Simulation summary

Within EAM (force field), gold (Au) [I4/mmm] is found to have a volume of the unit cell of 33.71 Å³ and a number of atoms in the cell of 2.
Within MACE-MPA-0 (machine-learned potential), ZnCdSSe [P6_3mc] is found to have a volume of the unit cell of 200.1 Å³, a number of atoms in the cell of 8 and a volume per atom of 25.01 Å³.
strontium calcium oxide (SrCa5O6) [C2/m] was studied in PET-OMat-S (machine-learned potential), where its volume of the unit cell equals 354.1 Å³ and its number of atoms in the cell equals 24.
Within SCAN, Mg3Sn2SiN6 [P31m] is found to have a volume of the unit cell of 152.8 Å³, a number of atoms in the cell of 12 and a volume per atom of 12.73 Å³.
Within r2SCAN+rVV10, tin fluoride (SnF3) [C2/c] is found to have a volume of the unit cell of 469.4 Å³ and a number of atoms in the cell of 32.
Within vdW-DF3-opt1, AlSiS3 [P-31m] is found to have a volume of the unit cell of 192.0 Å³ and a number of atoms in the cell of 10.
In3B3P5As [P3m1] was studied in PET-OMAD-S (machine-learned potential), where its volume of the unit cell (12 atoms) equals 217.5 Å³ and its volume per atom equals 18.13 Å³.
Within PET-MAD-S 1.6+D3(BJ) (machine-learned potential), barium scandium gold oxide (Ba2ScAuO6) [Fm-3m] is found to have a volume of the unit cell (40 atoms) of 548.1 Å³.
Within DFT (PBE), Dy3Ni2Cd9 [Immm] is found to have a volume of the unit cell (Z = 2) of 612.6 Å³.
Y4MgRh [F-43m] was studied in DFT (r2SCAN), where its volume of the unit cell (96 atoms) equals 2623 Å³ and its volume per atom equals 27.32 Å³.
cadmium chromium oxide (CdCrO2) [P2_1/m] was studied in DFT (PBEsol), where its volume of the unit cell (Z = 2) equals 112.7 Å³.
Within SevenNet-0 (machine-learned potential), MgGeP2O8 [C2/m] is found to have a volume of the unit cell (24 atoms) of 262.9 Å³.
Within MACE-MPA-0 (machine-learned potential), cesium lithium indium chloride (Cs2LiInCl6) [Fm-3m] is found to have a volume of the unit cell (Z = 4) of 1157 Å³.
Within PET-OMAD-S (machine-learned potential), magnesium zinc oxide (MgZn2O3) [C2] is found to have a volume of the unit cell of 284.2 Å³ and a number of formula units Z of 4.
Within DFT (PBEsol), barium scandium oxide (Ba3ScO) [Pm-3m] is found to have a volume of the unit cell of 163.3 Å³ and a number of formula units Z of 1.
Within optB86b-vdW, Sr2CdAs2 [Cmc21] is found to have a volume of the unit cell (20 atoms) of 568.2 Å³.
Within hybrid DFT (HSE06), beryllium zinc selenide (BeZn3Se4) [P-43m] is found to have a volume of the unit cell of 172.0 Å³ and a number of atoms in the cell of 8.
Within r2SCAN+rVV10, Cd2HgTeSe2 [Cmc2_1] is found to have a volume of the unit cell (24 atoms) of 731.3 Å³ and a volume per atom of 30.47 Å³.
magnesium metaphosphate (MgP2O6) [C2/m] was studied in DFT (r2SCAN), where its volume of the unit cell (18 atoms) equals 204.1 Å³.
MgCd2Se2Te [Cm] was studied in DFT (r2SCAN), where its volume of the unit cell equals 360.3 Å³ and its number of atoms in the cell equals 12.
Li7Nb12O24 [P-1] was studied in hybrid DFT (HSE06) (remark: doubtful: the cell isn't fully relaxed), where its volume of the unit cell (Z = 1) equals 466.3 Å³.
Within GFN1-xTB (tight binding), tin silicide (SnSi3) [P-4m2] is found to have a volume of the unit cell of 96.44 Å³ and a number of formula units Z of 1.
Sc3SbO7 [C222_1] was studied in DFT (r2SCAN), where its volume of the unit cell equals 506.0 Å³, its number of formula units Z equals 4 and its volume per atom equals 11.50 Å³.
Within rev-vdW-DF2, Sn2ZnGeO4 [Cm] is found to have a volume of the unit cell (16 atoms) of 264.1 Å³ and a volume per atom of 16.50 Å³.